Crystal & Method & Remark & Result \\
\hline
rhombohedral barium hexafluorostannate (112̄0) grown on hexagonal molybdenum ditelluride (0001) & r2SCAN+rVV10 & - & interfacial work of separation 0.247 J/m^2; minimum atom–atom distance between film and substrate 3.13 Å; interface dipole barrier 0.152 eV \\
monoclinic HZO(102̄) [ferroelectric hafnia (210)] grown on orthorhombic AlGaN₂(100) [wurtzite (11-20)] & r2SCAN+rVV10 & - & interfacial work of separation 2.18 J/m^2; minimum atom–atom distance between film and substrate 1.81 Å; interface dipole barrier -0.37 eV \\
C2/m NbAs2(20-1) on Pnma InSbS3(001) & r2SCAN+rVV10 & this method failed a lab check: work of separation & interfacial work of separation 0.42 J/m^2 \\
rhombohedral antimony(0001) grown on cubic titanium carbide (100) & r2SCAN+rVV10 & - & interfacial work of separation 0.593 J/m^2; minimum atom–atom distance between film and substrate 2.30 Å; work function difference (Sb minus TiC) -0.436 eV \\
tetragonal tin(101) grown on indium monoselenide (0001) (P6̄m2) & r2SCAN+rVV10 & this method failed a lab check: work of separation & interfacial work of separation 0.33 J/m^2 \\
monoclinic yttrium orthosilicate (101̄) grown on zircon-type hafnium silicate (100) & r2SCAN+rVV10 & - & interfacial work of separation 1.56 J/m^2; minimum atom–atom distance between film and substrate 2.16 Å; interface dipole barrier -1.42 eV \\
Ca(001) on W2B(101) (CuAl2 structure) & r2SCAN+rVV10 & - & interfacial work of separation 2.30 J/m^2; metal–substrate work of adhesion Wa (not exceeding 2σ_metal) 1.10 J/m^2; θc 0 deg; interface distance d_int 2.19 Å \\
Pnma Cs2S(001) on P4/nmm SrTiN2(001) & r2SCAN+rVV10 & - & interfacial work of separation 0.36 J/m^2; minimum atom–atom distance between film and substrate 3.13 Å; interface dipole barrier -0.74 eV \\
Au(111) on WO2(100) (tugarinovite structure) & r2SCAN+rVV10 & - & interfacial work of separation 1.26 J/m^2; metal–substrate work of adhesion Wa (not exceeding 2σ_metal) 1.26 J/m^2; θc 88 deg; interface distance d_int 2.25 Å \\
δ-MoN-type molybdenum mononitride (0001)–tin(100) interface & r2SCAN+rVV10 & - & interfacial work of separation 1.53 J/m^2; metal–substrate work of adhesion Wa (not exceeding 2σ_metal) 1.19 J/m^2; θc 0 deg; interface distance d_int 1.66 Å \\
bcc tungsten(110) grown on bcc tantalum(110) & r2SCAN+rVV10 & - & interfacial work of separation 5.73 J/m^2; minimum atom–atom distance between film and substrate 2.60 Å; work function difference (W minus Ta) 0.0749 eV \\
orthorhombic ScAlN₂(010) [wurtzite (10-10)] grown on tetragonal AgYTe₂(001) & r2SCAN+rVV10 & - & interfacial work of separation 1.45 J/m^2; minimum atom–atom distance between film and substrate 2.22 Å; interface dipole barrier -1.92 eV \\
ScCl₃ (2L) & r2SCAN+rVV10 & - & work of adhesion 0.165 J/m^2; ks 9.83 GPa/nm; z_min(upper-layer nuclei) − z_max(lower-layer nuclei) 3.05 Å \\
Pbcn Mo2C(111) on Fm-3m Ni(100) & r2SCAN+rVV10 & - & interfacial work of separation 4.64 J/m^2; minimum atom–atom distance between film and substrate 2.01 Å; work function difference (Mo₂C minus Ni) -0.879 eV \\
CrB-type tantalum monoboride (001) grown on MAX-phase Zr₂InN(0001) & r2SCAN+rVV10 & - & interfacial work of separation 4.19 J/m^2; minimum atom–atom distance between film and substrate 2.45 Å; work function difference (TaB minus Zr₂InN) -0.92 eV \\
I4/mmm MoSi2(001) on Imma SiB3(100), fit 2 & r2SCAN+rVV10 & this method failed a lab check: work of separation & interfacial work of separation 3.99 J/m^2 \\
cubic iron(111) grown on hexagonal cadmium sulfide (101̄0) & r2SCAN+rVV10 & this method failed a lab check: work of separation & interfacial work of separation 1.95 J/m^2 \\
cubic zirconium dodecaboride (111) grown on hexagonal Ta₅N₆(0001) & r2SCAN+rVV10 & - & interfacial work of separation 4.46 J/m^2; minimum atom–atom distance between film and substrate 2.49 Å; work function difference (ZrB₁₂ minus Ta₅N₆) 2.08 eV \\
tetragonal strontium disulfide (001) grown on tetragonal Cu₂HgSiTe₄(001) & r2SCAN+rVV10 & - & interfacial work of separation 0.635 J/m^2; minimum atom–atom distance between film and substrate 2.22 Å; interface dipole barrier 0.165 eV \\
tetragonal CuBSe₂(103) grown on tetragonal copper zinc germanium sulfide (103) & r2SCAN+rVV10 & - & interfacial work of separation 1.32 J/m^2; minimum atom–atom distance between film and substrate 1.91 Å; interface dipole barrier 0.80 eV \\
tetragonal titanium trialuminide (001) grown on monoclinic copper germanium sulfide (010), lattice match 2 & r2SCAN+rVV10 & this method failed a lab check: work of separation & interfacial work of separation 2.31 J/m^2 \\
fcc platinum(111) grown on hexagonal niobium diboride (0001), lattice match 3 & r2SCAN+rVV10 & - & interfacial work of separation 5.75 J/m^2; minimum atom–atom distance between film and substrate 2.52 Å; work function difference (Pt minus NbB₂) 1.15 eV \\
pseudobrookite-type tantalum(V) nitride (110)–silver(111) interface & r2SCAN+rVV10 & this method failed its lab check & interfacial work of separation 1.02 J/m^2; metal–substrate work of adhesion Wa (not exceeding 2σ_metal) 1.02 J/m^2; θc 100 deg \\
Fddd Ag2SeO4(001) on P-3m1 TiS2(0001) & r2SCAN+rVV10 & - & interfacial work of separation 0.397 J/m^2; minimum atom–atom distance between film and substrate 2.78 Å \\
monoclinic niobium triselenide (101̄) grown on monoclinic hafnium tritelluride (001) & r2SCAN+rVV10 & - & interfacial work of separation 0.29 J/m^2; minimum atom–atom distance between film and substrate 3.44 Å; work function difference (NbSe₃ minus HfTe₃) -0.39 eV \\
rock-salt sodium iodide (100) grown on cubic scandium oxide (100) & r2SCAN+rVV10 & - & interfacial work of separation 0.850 J/m^2; minimum atom–atom distance between film and substrate 2.10 Å; interface dipole barrier 0.622 eV \\
hexagonal vanadium aluminum carbide (0001) grown on orthorhombic platinum dioxide (100) & r2SCAN+rVV10 & this method failed a lab check: work of separation & interfacial work of separation 5.90 J/m^2 \\
Pbam PbZrO3(100) on Fm-3m RbCl(110) & r2SCAN+rVV10 & - & interfacial work of separation 0.50 J/m^2; minimum atom–atom distance between film and substrate 2.67 Å; interface dipole barrier -0.12 eV \\
cubic perovskite-type potassium tantalate (110)–vanadium(110) interface & r2SCAN+rVV10 & the interface didn't stay intact; this method failed a lab check: a work of adhesion's change between two substrates & interfacial work of separation 2.45 J/m^2; metal–substrate work of adhesion Wa (not exceeding 2σ_metal) 2.45 J/m^2; θc 99 deg \\
TaN-terminated ε-Fe2N-type ditantalum nitride (1̄21̄1)–tungsten(110) interface & r2SCAN+rVV10 & - & interfacial work of separation 4.82 J/m^2; metal–substrate work of adhesion Wa (not exceeding 2σ_metal) 4.82 J/m^2; θc 77 deg; interface distance d_int 2.28 Å \\
Pmn21 Cu2CdSiS4(010) on C2/m As2Te3(001) & r2SCAN+rVV10 & - & interfacial work of separation 0.30 J/m^2; minimum atom–atom distance between film and substrate 2.42 Å; interface dipole barrier 0.09 eV \\
cubic YPt₃(111) grown on fcc copper(111), lattice match 2 & r2SCAN+rVV10 & - & interfacial work of separation 3.36 J/m^2; minimum atom–atom distance between film and substrate 2.45 Å; work function difference (YPt₃ minus Cu) -0.527 eV \\